At the DFT (r2SCAN) level, C10H2F3 (Amm2) shows a contrast of the reflectance between polarisations at 633 nm of 35 points, a mean ε2 of the transitions between bands from 800 to 2500 nm of 2.0, a mean absorption of a small sphere in water from 700 to 1350 nm of 25.0 μm² per μm³ and a mean absorption of a small sphere in water from 400 to 700 nm of 11.4 μm² per μm³.
At the DFT (r2SCAN) level, Ca3Y2Cu5O10 (P4/mmm) (wavelength: 633, thickness: 10) shows a contrast of the reflectance between polarisations at 633 nm of 4 points, a mean absorption of a small sphere in water from 400 to 700 nm of 10.7 μm² per μm³, a mean absorption of a small sphere in water from 700 to 1350 nm of 29.3 μm² per μm³ and a mean ε2 of the transitions between bands from 800 to 2500 nm of 2.1.